{"formula": "ScMn2", "sg": "Cmcm", "xc": "DFT (r2SCAN)", "total magnon bandwidth W_mag [meV]": 522}
{"formula": "ZrNi₄As₂", "sg": "No. 136", "xc": "DFT (r2SCAN)", "total magnon bandwidth W_mag [meV]": 118}
{"formula": "CaNi₂Ga₂", "sg": "No. 139", "xc": "DFT (r2SCAN)", "total magnon bandwidth W_mag [meV]": 287}
{"formula": "Mg₂Ni₆N", "sg": "No. 225", "xc": "DFT (r2SCAN)", "total magnon bandwidth W_mag [meV]": 182}